DFT results

PBEsol0 predicts that β-PbO2 [P42/mnm] has a cell volume of 80.84 Å³ and a number of formula units Z of 2.
PET-MAD-S 1.6 (machine-learned potential) gives triclinic Li-Mg-Rh-Zn compound LiMgRh₂Zn₂ [P1] a volume of the conventional unit cell (12 atoms) of 166.0 Å³.
DFT (r2SCAN) predicts that monoclinic YInGe₂O₇ [C2] has a unit cell volume (Z = 2) of 295.1 Å³.
DFT (r2SCAN) predicts that orthorhombic Hf-Nb-Rh compound Hf₆NbRh₅ [Immm] has a unit cell volume of 418.6 Å³ and a number of atoms in the cell of 24.
DFT-PBEsol gives tetragonal Sr₄Zn₄BiAs₃F₄ [I4mm] a unit-cell volume (32 atoms) of 626.0 Å³ and a volume per atom of 19.56 Å³.
DFT (r2SCAN) predicts that Ni2WAl [P-1] has a unit-cell volume (Z = 20) of 1005 Å³.
AM05 predicts that zincblende SiGe [F4̄3m] has a unit cell volume of 173.6 Å³ and a number of formula units Z of 4.
r2SCAN+rVV10 gives In7GaP8 [F-43m] a unit cell volume of 1586 Å³ and a number of formula units Z of 4.
DFT (r2SCAN) predicts that hexagonal titanium silver carbide (Ti₄AgC₃) [P6₃/mmc] has a unit cell volume of 195.2 Å³ and a number of atoms in the cell of 16.
PET-OMAD-S (machine-learned potential) gives Al8NAs4Sb3 [P3m1] a unit-cell volume of 373.5 Å³ and a number of formula units Z of 1.
PET-OMat-S (machine-learned potential) gives BaCoNiAs2 [I-4m2] a unit cell volume (10 atoms) of 202.3 Å³.
DFT (r2SCAN) predicts that orthorhombic Be₂SeS [Pna2₁] has a unit cell volume of 253.4 Å³ and a number of atoms in the cell of 16.
MACE-MPA-0 (machine-learned potential) predicts that trigonal B₂AlAsSb₂ [P3m1] has a unit cell volume (Z = 1) of 120.6 Å³.
DFT-PBEsol gives Ba2RhAuN [P4/mmm] a unit cell volume of 119.8 Å³, a number of formula units Z of 1 and a volume per atom of 23.97 Å³.
DFT-PBEsol predicts that Ba2Au3Al4As [P-4m2] has a volume of the unit cell (10 atoms) of 220.8 Å³.
PET-MAD-S 1.6+D3(BJ) (machine-learned potential) gives trigonal CaCl₂ (calcium chloride) [P3̄m1] a unit cell volume (3 atoms) of 82.92 Å³.
DFT (LDA) gives tetragonal Al (aluminum) [I4/mmm] a volume of the unit cell of 31.46 Å³, a number of atoms in the cell of 2 and a volume per atom of 15.73 Å³.
DFT (r2SCAN) gives cubic tantalum arsenide (Ta₃As) [Pm3̄n] a volume of the conventional unit cell (Z = 2) of 135.0 Å³.
DFT (LDA) predicts that zincblende boron nitride has a unit cell volume of 46.00 Å³, a number of atoms in the cell of 8 and a volume per atom of 5.750 Å³.
DFT-PBEsol predicts that L10 NiCu has a cell volume (Z = 1) of 21.49 Å³.
SevenNet-l3i5 (machine-learned potential) gives CuAu-ordered GaAlAs2 [P-4m2] a cell volume V of 95.19 Å³, a number of atoms in the cell of 4 and a volume per atom of 23.80 Å³.
BEEF-vdW gives tetragonal Cs₂MoOF₅ [I4mm] a cell volume V of 418.3 Å³ and a number of atoms in the cell of 18.
revTPSS gives LaZnAl [P4/nmm] a cell volume of 133.3 Å³ and a number of atoms in the cell of 6.
DFT-PBEsol predicts that CsCl-type CoSi [Pm-3m] has a unit cell volume of 20.88 Å³ and a number of formula units Z of 1.
PET-OMat-S (machine-learned potential) predicts that rhombohedral cadmium tin sulfide (CdSnS₂) [R3̄m] has a unit cell volume (hexagonal axes, 24 atoms) of 549.5 Å³ and a volume per atom of 22.90 Å³.
r2SCAN+rVV10 predicts that Y2Sn3Te6 [C2/m] has a unit cell volume of 737.9 Å³ and a number of atoms in the cell of 22.
MS2 gives Ti2WCN2 [P3m1] a cell volume (6 atoms) of 58.99 Å³.
DFT-PBEsol predicts that SrNiCu2 [R-3m] has a unit-cell volume (hexagonal axes) of 223.0 Å³ and a number of formula units Z of 3.
DFT (r2SCAN) predicts that Ag4Zn2InGa [Cmmm] has a unit-cell volume of 272.5 Å³ and a number of atoms in the cell of 16.
DFT (r2SCAN) gives Ba3Sn2 [P43212] a conventional cell volume of 802.5 Å³ and a number of atoms in the cell of 20.
r2SCAN+rVV10 gives NbSeS [P-3m1] a cell volume V (6 atoms) of 125.9 Å³.
PET-OMat-S (machine-learned potential) gives tetragonal lanthanum vanadium boride (LaV₂B₂) [I4/mmm] a unit cell volume (10 atoms) of 153.0 Å³ and a volume per atom of 15.30 Å³.